Computed values

Within r2SCAN, monoclinic ScNbCo [C2/m] is found to have a formation energy from the elements of -0.1 eV per atom.